KBF2O2H2 in C2/c
functional: r2SCAN+rVV10
cell volume (32 atoms): 350.1 Å³

Sr2SnTe3Se in Ama2
functional: MACE-MPA-0 (machine-learned potential)
cell volume: 1020 Å³
number of formula units Z: 4
volume per atom: 36.44 Å³

Al3W2 in I4/mmm
functional: DFT-r2SCAN
cell volume (Z = 2): 153.2 Å³
volume per atom: 15.32 Å³

Li2AuGa in F-43m
functional: MS2
cell volume (Z = 4): 231.6 Å³
volume per atom: 14.47 Å³

AsGaN2 in P3m1
functional: DFT-PBEsol
cell volume: 57.68 Å³
number of formula units Z: 1

In3P2As in Cm
functional: GFN1-xTB (tight binding)
cell volume: 649.2 Å³
number of formula units Z: 4

PtPd3Ge2Si2 in Pm
functional: DFT-PBEsol
cell volume: 122.5 Å³
number of atoms in the cell: 8

SnGeSi14 in Amm2
functional: DFT-PBE
cell volume: 687.7 Å³
number of atoms in the cell: 32

Ga2NAs in P3m1
functional: PET-OMAD-S (machine-learned potential)
cell volume: 66.62 Å³
number of atoms in the cell: 4

CsSbH in C2/m
functional: r2SCAN+rVV10
cell volume (Z = 4): 484.8 Å³

Si5C3 in Cm
functional: DFT-PBEsol
cell volume: 200.8 Å³
number of formula units Z: 2

BiInS3 in Cm
functional: PET-OMat-S+D3(BJ) (machine-learned potential)
cell volume (Z = 4): 470.1 Å³

In2SrO4 in P21/m
functional: SevenNet-0 (machine-learned potential)
cell volume (14 atoms): 214.4 Å³
volume per atom: 15.31 Å³

Al3B5As8 in P3m1
functional: r2SCAN+D3(BJ)
cell volume: 268.2 Å³
number of formula units Z: 1

MgZnO2 in P3m1
functional: DFT-PBE
cell volume (4 atoms): 49.06 Å³
volume per atom: 12.27 Å³

TiNi5Al4 in P4/mmm
functional: MACE-MPA-0 (machine-learned potential)
cell volume (10 atoms): 123.4 Å³
volume per atom: 12.34 Å³

TiHf2SrBa2O9 in Cmmm
functional: DFT-PBEsol
cell volume (Z = 2): 404.5 Å³

PuSrK2F8 in I-4m2
functional: r2SCAN+U
cell volume: 392.9 Å³
number of atoms in the cell: 24

Ni2PtRu3 in P3m1
functional: PET-OMat-S (machine-learned potential)
cell volume: 79.77 Å³
number of formula units Z: 1
volume per atom: 13.29 Å³

Al3GaIn4Sb8 in P-4m2
functional: DFT-PBEsol
cell volume: 506.6 Å³
number of formula units Z: 1

Nb3Cr3Ge2 in R32
functional: PET-OMat-S (machine-learned potential)
cell volume (hexagonal axes): 353.5 Å³
number of formula units Z: 3

PbRu in P213
functional: DFT-r2SCAN
cell volume (8 atoms): 150.6 Å³

GaPd2 in Pnma
functional: rVV10
cell volume (12 atoms): 185.3 Å³

Sn2RuMn5Sc4 in C2/m
functional: PET-OMat-S (machine-learned potential)
cell volume (24 atoms): 405.8 Å³
volume per atom: 16.91 Å³

Ir4GeSi in P4mm
functional: PET-OMat-S (machine-learned potential)
cell volume: 90.51 Å³
number of atoms in the cell: 6

NpAg2KCl8 in P-1
functional: r2SCAN+U
cell volume: 355.9 Å³
number of formula units Z: 1

GaPd2La in R-3m
functional: TM
cell volume (hexagonal axes, Z = 3): 243.1 Å³

AuSb2As in R-3m
functional: DFT-r2SCAN
cell volume (hexagonal axes, Z = 3): 283.2 Å³

Ga5Gd3O12 in Ia-3d
functional: optB86b-vdW
cell volume: 1918 Å³
number of formula units Z: 8

BaMgO2 in P3121
functional: HSEsol
cell volume (Z = 3): 197.6 Å³
volume per atom: 16.47 Å³

MoWO6 in Cmm2
functional: DFT-r2SCAN
cell volume (32 atoms): 450.5 Å³
volume per atom: 14.08 Å³

NiRu3 in P-6m2
functional: WC
cell volume (Z = 1): 51.39 Å³